Simulation summary

| formula | space group | method | mean formation energy of a set of vacancies [eV] |
|---|---|---|---|
| CoZn$_3$ | P6$_3$/mmc | r2SCAN | 0.83 |
| GaGe$_2$U | P4/mmm | r2SCAN | 1.09 |
| Zr3Ge2 | P4/mbm | PBEsol | 2.49 |
| CoCu$_3$La$_4$ | Pmm2 | r2SCAN+rVV10 | 0.93 |